Computed values

r2SCAN+rVV10 predicts that Cs2Au2TiTe4 [C222] has an electron density of states mass of 0.74 m_e, an effective density of conduction states at 300 K of 1.6e+19 per cm³, a distance to the next conduction band of 0.53 eV, a hole mass of 0.54 m_e, a hole density of states mass of 1.6 m_e and an effective density of valence states at 300 K of 5e+19 per cm³.
r2SCAN+rVV10 gives η-TiNi3 [P63/mmc] an isotropic shear modulus of 111 GPa, an isotropic Young's modulus of 286 GPa, an isotropic Poisson's ratio of 0.284, an elastic constant C11 of 381 GPa, an elastic constant C12 of 152 GPa and an elastic constant C13 of 127 GPa.